First-principles data

Crystal, Symmetry, Theory, "Mean free path above which phonons carry half of the heat at 300 K (Boltzmann transport, r²SCAN) [nm]", Fractional four-phonon contribution to the inverse lifetime of heat-carrying phonons at 300 K from Boltzmann transport theory at the r2SCAN level [%]
La2InTe, Cmcm, r²SCAN, 29.5, 14.6